First-principles data

Task: estimate the r²SCAN+rVV10 result for InGa2Sb3 (Cc, #9).
Answer: aa component of the lattice thermal conductivity tensor at 300 K (BTE with r2SCAN force constants) 14.13 W m-1 K-1, BTE-calculated b-direction phonon thermal conductivity κ_ph at 300 K in r2SCAN 12.56 W m-1 K-1, r2SCAN BTE lattice thermal conductivity along c at 300 K 13.36 W m-1 K-1, Λ at κ_cum/κ_L = 0.5 (r2SCAN phonon BTE, 300 K) 343.6 nm, average LTC at 300 K excluding isotope scattering, from r2SCAN Boltzmann transport calculations 13.43 W m-1 K-1 and r2SCAN BTE 4ph share of heat-carrying phonon scattering at T = 300 K 13.9 %

Q: What does r²SCAN+rVV10 give for InSbS4 (P2/m, #10)?
A: The aa component of the lattice thermal conductivity tensor at 300 K (BTE with r2SCAN force constants) is 10.21 W m-1 K-1, the BTE-calculated b-direction phonon thermal conductivity κ_ph at 300 K in r2SCAN is 11.66 W m-1 K-1, the r2SCAN BTE lattice thermal conductivity along c at 300 K is 1.86 W m-1 K-1, the Λ at κ_cum/κ_L = 0.5 (r2SCAN phonon BTE, 300 K) is 57.4 nm, the average LTC at 300 K excluding isotope scattering, from r2SCAN Boltzmann transport calculations is 7.93 W m-1 K-1 and the r2SCAN BTE 4ph share of heat-carrying phonon scattering at T = 300 K is 5.0 %.

Q: What does DFT-r2SCAN give for RbTbTe2 (R-3m, #166)?
A: The aa component of the lattice thermal conductivity tensor at 300 K (BTE with r2SCAN force constants) is 2.66 W m-1 K-1, the BTE-calculated b-direction phonon thermal conductivity κ_ph at 300 K in r2SCAN is 2.66 W m-1 K-1, the r2SCAN BTE lattice thermal conductivity along c at 300 K is 1.62 W m-1 K-1, the Λ at κ_cum/κ_L = 0.5 (r2SCAN phonon BTE, 300 K) is 14.7 nm, the average LTC at 300 K excluding isotope scattering, from r2SCAN Boltzmann transport calculations is 2.34 W m-1 K-1 and the r2SCAN BTE 4ph share of heat-carrying phonon scattering at T = 300 K is 12.8 %.

Q: What does DFT-r2SCAN give for huntite-type YGa3(BO3)4 (R32, #155)?
A: The aa component of the lattice thermal conductivity tensor at 300 K (BTE with r2SCAN force constants) is 4.62 W m-1 K-1, the BTE-calculated b-direction phonon thermal conductivity κ_ph at 300 K in r2SCAN is 4.62 W m-1 K-1, the r2SCAN BTE lattice thermal conductivity along c at 300 K is 6.07 W m-1 K-1, the Λ at κ_cum/κ_L = 0.5 (r2SCAN phonon BTE, 300 K) is 10.4 nm, the average LTC at 300 K excluding isotope scattering, from r2SCAN Boltzmann transport calculations is 5.16 W m-1 K-1 and the r2SCAN BTE 4ph share of heat-carrying phonon scattering at T = 300 K is 14.8 %.

Q: What does DFT-r2SCAN give for Ra3Cr2S6 (R-3c, #167) (remark: without scattering by spins)?
A: The aa component of the lattice thermal conductivity tensor at 300 K (BTE with r2SCAN force constants) is 1.50 W m-1 K-1, the BTE-calculated b-direction phonon thermal conductivity κ_ph at 300 K in r2SCAN is 1.50 W m-1 K-1, the r2SCAN BTE lattice thermal conductivity along c at 300 K is 2.84 W m-1 K-1, the average LTC at 300 K excluding isotope scattering, from r2SCAN Boltzmann transport calculations is 1.95 W m-1 K-1 and the lattice thermal conductivity along the most conductive direction at 300 K (BTE, r2SCAN) is 2.84 W m-1 K-1.

Q: What does DFT-r2SCAN give for HfTi3O8 (P-1)?
A: The aa component of the lattice thermal conductivity tensor at 300 K (BTE with r2SCAN force constants) is 4.10 W m-1 K-1, the BTE-calculated b-direction phonon thermal conductivity κ_ph at 300 K in r2SCAN is 3.74 W m-1 K-1, the r2SCAN BTE lattice thermal conductivity along c at 300 K is 3.91 W m-1 K-1, the Λ at κ_cum/κ_L = 0.5 (r2SCAN phonon BTE, 300 K) is 14.5 nm, the average LTC at 300 K excluding isotope scattering, from r2SCAN Boltzmann transport calculations is 3.92 W m-1 K-1 and the r2SCAN BTE 4ph share of heat-carrying phonon scattering at T = 300 K is 8.3 %.

Task: estimate the DFT-r2SCAN result for YAlGeO5 (Pbam, #55).
Answer: aa component of the lattice thermal conductivity tensor at 300 K (BTE with r2SCAN force constants) 9.27 W m-1 K-1, BTE-calculated b-direction phonon thermal conductivity κ_ph at 300 K in r2SCAN 11.20 W m-1 K-1, r2SCAN BTE lattice thermal conductivity along c at 300 K 12.22 W m-1 K-1, Λ at κ_cum/κ_L = 0.5 (r2SCAN phonon BTE, 300 K) 68.5 nm, average LTC at 300 K excluding isotope scattering, from r2SCAN Boltzmann transport calculations 11.03 W m-1 K-1 and r2SCAN BTE 4ph share of heat-carrying phonon scattering at T = 300 K 2.8 %

Task: estimate the DFT-r2SCAN result for Mn2FeTaO6 (R3, #146) (remark: without scattering by spins).
Answer: aa component of the lattice thermal conductivity tensor at 300 K (BTE with r2SCAN force constants) 4.26 W m-1 K-1, BTE-calculated b-direction phonon thermal conductivity κ_ph at 300 K in r2SCAN 4.26 W m-1 K-1, r2SCAN BTE lattice thermal conductivity along c at 300 K 4.37 W m-1 K-1, average LTC at 300 K excluding isotope scattering, from r2SCAN Boltzmann transport calculations 4.29 W m-1 K-1 and highest directional κ_L at 300 K (r2SCAN) 4.37 W m-1 K-1

Q: What does r²SCAN+rVV10 give for KAuSe (Cmcm, #63)?
A: The aa component of the lattice thermal conductivity tensor at 300 K (BTE with r2SCAN force constants) is 1.57 W m-1 K-1, the BTE-calculated b-direction phonon thermal conductivity κ_ph at 300 K in r2SCAN is 0.50 W m-1 K-1, the r2SCAN BTE lattice thermal conductivity along c at 300 K is 0.66 W m-1 K-1, the Λ at κ_cum/κ_L = 0.5 (r2SCAN phonon BTE, 300 K) is 4.9 nm, the average LTC at 300 K excluding isotope scattering, from r2SCAN Boltzmann transport calculations is 0.92 W m-1 K-1 and the r2SCAN BTE 4ph share of heat-carrying phonon scattering at T = 300 K is 25.7 %.

Q: What does DFT-r2SCAN give for LaY3Sc4O12 (Pm, #6)?
A: The aa component of the lattice thermal conductivity tensor at 300 K (BTE with r2SCAN force constants) is 3.05 W m-1 K-1, the BTE-calculated b-direction phonon thermal conductivity κ_ph at 300 K in r2SCAN is 2.71 W m-1 K-1, the r2SCAN BTE lattice thermal conductivity along c at 300 K is 3.17 W m-1 K-1, the Λ at κ_cum/κ_L = 0.5 (r2SCAN phonon BTE, 300 K) is 32.2 nm, the average LTC at 300 K excluding isotope scattering, from r2SCAN Boltzmann transport calculations is 2.98 W m-1 K-1 and the r2SCAN BTE 4ph share of heat-carrying phonon scattering at T = 300 K is 13.3 %.

Q: What does DFT-r2SCAN give for SrMgCl4 (I41/a, #88)?
A: The aa component of the lattice thermal conductivity tensor at 300 K (BTE with r2SCAN force constants) is 1.25 W m-1 K-1, the BTE-calculated b-direction phonon thermal conductivity κ_ph at 300 K in r2SCAN is 1.25 W m-1 K-1, the r2SCAN BTE lattice thermal conductivity along c at 300 K is 1.12 W m-1 K-1, the Λ at κ_cum/κ_L = 0.5 (r2SCAN phonon BTE, 300 K) is 10.3 nm, the average LTC at 300 K excluding isotope scattering, from r2SCAN Boltzmann transport calculations is 1.22 W m-1 K-1 and the r2SCAN BTE 4ph share of heat-carrying phonon scattering at T = 300 K is 12.5 %.

Task: estimate the DFT-r2SCAN result for wurtz-stannite Ag2CdGeS4.
Answer: aa component of the lattice thermal conductivity tensor at 300 K (BTE with r2SCAN force constants) 0.89 W m-1 K-1, BTE-calculated b-direction phonon thermal conductivity κ_ph at 300 K in r2SCAN 0.58 W m-1 K-1, r2SCAN BTE lattice thermal conductivity along c at 300 K 0.69 W m-1 K-1, Λ at κ_cum/κ_L = 0.5 (r2SCAN phonon BTE, 300 K) 26.2 nm, average LTC at 300 K excluding isotope scattering, from r2SCAN Boltzmann transport calculations 0.73 W m-1 K-1 and r2SCAN BTE 4ph share of heat-carrying phonon scattering at T = 300 K 27.0 %

Q: What does DFT-r2SCAN give for SrPtTeO6 (P312)?
A: The aa component of the lattice thermal conductivity tensor at 300 K (BTE with r2SCAN force constants) is 12.65 W m-1 K-1, the BTE-calculated b-direction phonon thermal conductivity κ_ph at 300 K in r2SCAN is 12.65 W m-1 K-1, the r2SCAN BTE lattice thermal conductivity along c at 300 K is 4.39 W m-1 K-1, the Λ at κ_cum/κ_L = 0.5 (r2SCAN phonon BTE, 300 K) is 37.4 nm, the average LTC at 300 K excluding isotope scattering, from r2SCAN Boltzmann transport calculations is 9.99 W m-1 K-1 and the r2SCAN BTE 4ph share of heat-carrying phonon scattering at T = 300 K is 4.6 %.

Q: What does DFT-r2SCAN give for ferroelectric LiNbO3 (R3c)?
A: The aa component of the lattice thermal conductivity tensor at 300 K (BTE with r2SCAN force constants) is 4.12 W m-1 K-1, the BTE-calculated b-direction phonon thermal conductivity κ_ph at 300 K in r2SCAN is 4.12 W m-1 K-1, the r2SCAN BTE lattice thermal conductivity along c at 300 K is 5.51 W m-1 K-1, the Λ at κ_cum/κ_L = 0.5 (r2SCAN phonon BTE, 300 K) is 13.6 nm, the average LTC at 300 K excluding isotope scattering, from r2SCAN Boltzmann transport calculations is 4.60 W m-1 K-1 and the r2SCAN BTE 4ph share of heat-carrying phonon scattering at T = 300 K is 7.9 %.
When it is measured, the thermal conductivity is 4.5 W/(m K) (single crystal, in the basal plane, 300 K) and the thermal conductivity is 4.4 W/(m K) (single crystal, along c, 300 K).

Task: estimate the r²SCAN+rVV10 result for Gd2SeI2 (R-3m) (remark: without scattering by electrons or spins; metallic, and in good metals electrons carry most of the heat; the lattice part leaves out scattering by electrons, so may be too high).
Answer: aa component of the lattice thermal conductivity tensor at 300 K (BTE with r2SCAN force constants) 5.02 W m-1 K-1, BTE-calculated b-direction phonon thermal conductivity κ_ph at 300 K in r2SCAN 5.02 W m-1 K-1, r2SCAN BTE lattice thermal conductivity along c at 300 K 1.03 W m-1 K-1, average LTC at 300 K excluding isotope scattering, from r2SCAN Boltzmann transport calculations 3.71 W m-1 K-1 and lattice thermal conductivity along the most conductive direction at 300 K (BTE, r2SCAN) 5.02 W m-1 K-1

Task: estimate the DFT-r2SCAN result for ordered Mg0.25Cd0.75S (P-43m, #215).
Answer: aa component of the lattice thermal conductivity tensor at 300 K (BTE with r2SCAN force constants) 8.84 W m-1 K-1, BTE-calculated b-direction phonon thermal conductivity κ_ph at 300 K in r2SCAN 8.84 W m-1 K-1, r2SCAN BTE lattice thermal conductivity along c at 300 K 8.84 W m-1 K-1, Λ at κ_cum/κ_L = 0.5 (r2SCAN phonon BTE, 300 K) 164.4 nm, average LTC at 300 K excluding isotope scattering, from r2SCAN Boltzmann transport calculations 9.15 W m-1 K-1 and r2SCAN BTE 4ph share of heat-carrying phonon scattering at T = 300 K 25.0 %

Q: What does DFT-r2SCAN give for ZnBeSi2N4 (I-4)?
A: The aa component of the lattice thermal conductivity tensor at 300 K (BTE with r2SCAN force constants) is 48.90 W m-1 K-1, the BTE-calculated b-direction phonon thermal conductivity κ_ph at 300 K in r2SCAN is 48.90 W m-1 K-1, the r2SCAN BTE lattice thermal conductivity along c at 300 K is 61.21 W m-1 K-1, the Λ at κ_cum/κ_L = 0.5 (r2SCAN phonon BTE, 300 K) is 235.6 nm, the average LTC at 300 K excluding isotope scattering, from r2SCAN Boltzmann transport calculations is 58.30 W m-1 K-1 and the r2SCAN BTE 4ph share of heat-carrying phonon scattering at T = 300 K is 2.3 %.

Q: What does DFT-r2SCAN give for BeGeP2 (Pna21)?
A: The aa component of the lattice thermal conductivity tensor at 300 K (BTE with r2SCAN force constants) is 52.95 W m-1 K-1, the BTE-calculated b-direction phonon thermal conductivity κ_ph at 300 K in r2SCAN is 53.48 W m-1 K-1, the r2SCAN BTE lattice thermal conductivity along c at 300 K is 53.11 W m-1 K-1, the Λ at κ_cum/κ_L = 0.5 (r2SCAN phonon BTE, 300 K) is 483.3 nm, the average LTC at 300 K excluding isotope scattering, from r2SCAN Boltzmann transport calculations is 63.23 W m-1 K-1 and the r2SCAN BTE 4ph share of heat-carrying phonon scattering at T = 300 K is 4.7 %.

Q: What does r²SCAN+rVV10 give for La2SnTe (C2/c) (remark: without scattering by electrons; metallic, and in good metals electrons carry most of the heat; the lattice part leaves out scattering by electrons, so may be too high)?
A: The aa component of the lattice thermal conductivity tensor at 300 K (BTE with r2SCAN force constants) is 16.86 W m-1 K-1, the BTE-calculated b-direction phonon thermal conductivity κ_ph at 300 K in r2SCAN is 14.61 W m-1 K-1, the r2SCAN BTE lattice thermal conductivity along c at 300 K is 17.07 W m-1 K-1, the average LTC at 300 K excluding isotope scattering, from r2SCAN Boltzmann transport calculations is 16.74 W m-1 K-1 and the lattice thermal conductivity along the most conductive direction at 300 K (BTE, r2SCAN) is 17.11 W m-1 K-1.

Q: What does r²SCAN+rVV10 give for Mg2HgZnS4 (I-42m, #121)?
A: The aa component of the lattice thermal conductivity tensor at 300 K (BTE with r2SCAN force constants) is 4.03 W m-1 K-1, the BTE-calculated b-direction phonon thermal conductivity κ_ph at 300 K in r2SCAN is 4.03 W m-1 K-1, the r2SCAN BTE lattice thermal conductivity along c at 300 K is 2.80 W m-1 K-1, the Λ at κ_cum/κ_L = 0.5 (r2SCAN phonon BTE, 300 K) is 18.6 nm, the average LTC at 300 K excluding isotope scattering, from r2SCAN Boltzmann transport calculations is 3.69 W m-1 K-1 and the r2SCAN BTE 4ph share of heat-carrying phonon scattering at T = 300 K is 26.6 %.